DFT results

When WO₂F [Pc] is calculated with r2SCAN+U, the mean electron effective mass is 0.51 electron masses.
When MgGa₂SnN₄ [I4̄2m] is calculated with HSE12s, the mean electron effective mass is 0.19 electron masses.
We ran hybrid DFT (HSE06) on MgAl₂Se₂S₂ [P4̄] and found that its mean electron effective mass is 0.62 electron masses.
We ran optPBE-vdW on C4H6O2 [Fdd2] (at 8 GPa) and found that its mean electron effective mass is 1.46 electron masses.
We ran r2SCAN+rVV10 on Cs2Pb2S3 [P21/c] and found that its mean electron effective mass is 0.45 electron masses.
When GaAl6P4As3 [R3m] is calculated with TASK, the mean electron effective mass is 0.32 electron masses.
When RhTeBr [R3m] is calculated with r2SCAN+rVV10, the mean electron effective mass is 0.60 electron masses.
When Pr₄Si₃S₁₂ [R3c] is calculated with DFT (r2SCAN), the mean electron effective mass is 1.80 electron masses.
When C₆H₆LaNO₈S [P1̄] is calculated with r2SCAN+rVV10, the mean electron effective mass is 8.80 electron masses.
When CsNbO(SO₄)₂ [Pnma] is calculated with DFT (r2SCAN), the mean electron effective mass is 1.80 electron masses.
We ran DFT (r2SCAN) on Rb₂Mg₂PAs [P4mm] and found that its mean electron effective mass is 0.19 electron masses.
When CsKLaBiTe4 [P2/m] is calculated with AM05 (remark: doubtful), the mean electron effective mass is 0.24 electron masses.
We ran TM on MoWS₆ [P4cc] and found that its mean electron effective mass is 0.41 electron masses.
We ran MS1 on Na₃Sc₂AlSb₃H₃ [R3] (remark: doubtful) and found that its mean electron effective mass is 1.29 electron masses.
When Rb₂AcScS₄ [P2/m] is calculated with r2SCAN+rVV10, the mean electron effective mass is 0.78 electron masses.
We ran DFT (r2SCAN) on CsAg₂(SeO₃)₂ [P1̄] and found that its mean electron effective mass is 6.50 electron masses.
We ran hybrid DFT (HSE06) on ZnFeP₂O₇ [P1] and found that its mean electron effective mass is 0.56 electron masses.
When C₆H₆N₄O₂ [P1̄] (at 4 GPa) is calculated with DFT (LDA), the mean electron effective mass is 2.26 electron masses.
We ran r2SCAN+rVV10 on C₅H₉NO₄ [Ibam] and found that its mean electron effective mass is 7.90 electron masses.
We ran r2SCAN+D3(BJ) on Be2SSe [I-42d] (remark: doubtful) and found that its mean electron effective mass is 0.35 electron masses.
We ran r2SCAN+rVV10 on boron thiophosphate [P222] and found that its mean electron effective mass is 3.00 electron masses.
When Cd₂Zn₂S₃Se [R3m] is calculated with DFT (r2SCAN), the mean electron effective mass is 0.16 electron masses.
When SnS₂O₆F₂ [P2₁/c] is calculated with r2SCAN+rVV10, the mean electron effective mass is 1.30 electron masses.
We ran r2SCAN+U+rVV10 on Cs₃SrMn₂Br₉ [P3̄m1] and found that its mean electron effective mass is 0.45 electron masses.